Calculated properties

Calculations on cubic barium chromium neptunium oxide (Ba2CrNpO6) (space group Fm-3m) with r2SCAN+U yield a magnetisation μ_0M of 0.081 T.
With HSE06 hybrid DFT, we obtain for tetragonal NaCmNb4O12 (space group I4/mmm) a theoretical VBM–CBM gap of 2.79 eV.
Calculations on MnCoIr2 (space group I-4m2) with r2SCAN meta-GGA yield a bare plasma frequency ω_pl of 3.34 eV, a √⟨v_F²⟩ of 2.38 ×10⁵ m/s, a bulk resistivity × electron mean free path of 11.8 ×10⁻¹⁶ Ω m², a minimum plasma frequency of 2.48 eV, a Drude plasma energy (maximum over directions) of 3.70 eV and a figure of merit ρλ along the optimal transport axis of 10.0 ×10⁻¹⁶ Ω m².
With r2SCAN meta-GGA, we obtain for a substitutionally disordered alloy of (TaxV1−x)2GaC (x = 0.75) (space group P63/mmc) a mixing enthalpy of 13.6 meV atom⁻¹, a regular-solution interaction parameter of 0.145 eV per shared site, a density of 11.53 g/cm^3 and a unit-cell volume increase over the Vegard value of 0.7 %.
With r2SCAN meta-GGA, we obtain for half-Heusler YPdSb (remark: without LO-TO splitting) a top zone-centre optical mode of 175 cm⁻¹.
With HSE06 hybrid DFT, we obtain for a random alloy of Pb0.889Mg0.111Se (space group Fm-3m) a theoretical VBM–CBM gap of 1.08 eV.
Calculations on monoclinic Gd1 I1 O4 Sb2 (space group P21/c) with HSE06 hybrid DFT yield a theoretical direct band gap of 2.97 eV and a bandgap calculated with spin–orbit coupling (SOC) of 2.83 eV.
With r2SCAN+rVV10, we obtain for monoclinic Au2 Cl3 Cs6 H1 (space group C2/m) a hull distance of 70 meV atom⁻¹, an E_coh per atom of 2.80 eV per atom, a density of 4.34 g/cm^3 and a heat of formation with spin-orbit effects included of -1.236 eV per atom.
Calculations on monoclinic Ba4 Br1 I2 Ir1 (space group P2/m) with r2SCAN+rVV10 yield a DOS(E_F) of 0.57 per eV per atom.
Calculations on tetragonal calcium chromium oxide (Ca2CrO4) (space group I4/mmm) (spins ferromagnetic) with DFT (PBEsol) yield an a-axis length of 3.666 Å, a length of lattice vector c of 11.91 Å, a density of 4.070 g/cm^3 and a mean distance to the closest neighbouring atom of 1.986 Å.
Calculations on CoRuAs (space group F-43m) with r2SCAN meta-GGA (remark: doubtful) yield a bulk modulus B_0 of 198 GPa.
Calculations on CaNb2N4 (space group Cmcm) with r2SCAN + spin-orbit coupling yield a spin splitting of the valence band of 0.00 meV, a valence-band spin-splitting constant of 0.00 eV Å, a magnitude of the conduction-band spin splitting of 0.00 meV and a spin-splitting coefficient α for conduction electrons of 0.00 eV Å.
Calculations on Cd on Te's site in Mg3CdTe4 (space group P-4m2) with HSE06 hybrid DFT yield a (2+/1+) thermodynamic transition level above the valence band edge of 1.46 eV, a (2+/1+) thermodynamic transition level below the conduction band edge of 1.31 eV, a (1+/0) thermodynamic transition level above the valence band edge of 1.49 eV, a (1+/0) thermodynamic transition level below the conduction band edge of 1.28 eV, a (0/1−) thermodynamic transition level above the valence band edge of 2.37 eV and a (0/1−) thermodynamic transition level below the conduction band edge of 0.41 eV.
Calculations on trigonal Sr-Mg-Cu-Ga compound SrMgCu2Ga2 (space group P-3m1) with PET-OMAD-S (machine-learned potential) yield a formation enthalpy of -0.30 eV per atom.
Calculations on monoclinic C4H4MnN8O2 (space group P21/c) with r2SCAN+rVV10 yield a VB1–VB2 splitting in the spin channel of the VBM of 0.00 eV.
With r2SCAN+rVV10, we obtain for monoclinic La6 P2 Si1 Te3 (space group C2/m) a bandgap calculated with spin–orbit coupling (SOC) of 0.00 eV.
Calculations on monoclinic Y-Co-In compound Y2Co2In (space group C2/c) with r2SCAN meta-GGA yield a n(Y 4d) per atom summed over filled states of 2.1, a centre of gravity of the occupied Y 4d states with respect to the Fermi energy of -1.82 eV, a n(Co 3d) per atom summed over filled states of 7.9, a centre of gravity of the occupied Co 3d states with respect to the Fermi energy of -1.89 eV, a n(In 5s) per atom summed over filled states of 1.2 and a centre of gravity of the occupied In 5s states with respect to the Fermi energy of -6.02 eV.
Calculations on tetragonal Ca-La-Al compound CaLa4Al5 (space group P4/mmm) with r2SCAN meta-GGA yield an energy width ΔE of the hyperbolic window of 0.00 eV and a ⟨ε_2^inter⟩ (800–2500 nm) of 31.
Calculations on orthorhombic Au-Zn compound Au2Zn (space group Immm) with r2SCAN meta-GGA yield a formation enthalpy of -0.17 eV per atom.
With r2SCAN+rVV10, we obtain for monoclinic rubidium thallium technetium iodide (Rb2TlTcI8) (space group P2/m) an unsigned on-site spin magnetic moment (Tc, w/ SOC) of 1.99 μB.
With r2SCAN+rVV10, we obtain for orthorhombic zinc beryllium telluride (ZnBeTe2) (space group Pmc21) a hull distance of 18 meV atom⁻¹, an E_coh per atom of 3.12 eV per atom, a density of 5.44 g/cm^3 and a heat of formation with spin-orbit effects included of -0.470 eV per atom.
With DFT (PBEsol), we obtain for InGa7Sb8 (space group F-43m) a cell volume per atom of 29.3 Å³/atom.
With DFT (PBEsol), we obtain for cubic aluminum nickel antimonide (AlNi4Sb) (space group F-43m) a lowest zone-centre optic mode frequency (negative when imaginary) of -106.1 cm⁻¹.
With PET-OMat-S (machine-learned potential), we obtain for trigonal sodium indium tin fluoride (NaInSnF6) (space group P312) a cell volume per atom of 19.1 Å³/atom.